Ca5In2N4 [Cmce, #64] by r²SCAN => bulk modulus 72 GPa
ordered Mg0.6Zn0.4O [C2/m, #12] by PET-OMat-S (machine-learned potential) => bulk modulus 152 GPa
B2C2Tb [P4/mbm, #127] by r²SCAN => bulk modulus 188 GPa
As6Ba2O11 [P1, #1] by r²SCAN => bulk modulus 32 GPa
GeN4Sc2Zn [Pm, #6] by PET-MAD-S 1.6 (machine-learned potential) => bulk modulus 139 GPa
Ti4CuGaN2 [P-6m2] by PBEsol => bulk modulus 170 GPa
Ge2Hf3 [P4/mbm, #127] by r²SCAN => bulk modulus 143 GPa
inverse spinel Ga2NiO4 [Imma, #74] by r2SCAN+U => bulk modulus 193 GPa
Cl6RuV [P31m, #157] by r2SCAN+U+rVV10 => bulk modulus 18 GPa
C18H32CdN6O8 [C2] by r2SCAN+rVV10 => bulk modulus 14 GPa
C10H12N2O6SZn [C2/c, #15] by r2SCAN+rVV10 => bulk modulus 22 GPa
LiTiFeGa [F-43m] by r²SCAN => bulk modulus 92 GPa
Mn6PdRh5 [Cmmm, #65] by MACE-MPA-0 (machine-learned potential) => bulk modulus 183 GPa
AgIn3Li2Mg2S8 [P-4, #81] by r²SCAN => bulk modulus 49 GPa
Ir2CuAl [P4mm] by PET-MAD-S 1.6 (machine-learned potential) => bulk modulus 225 GPa
Ge2InYb2 [P4/mbm, #127] by r²SCAN => bulk modulus 62 GPa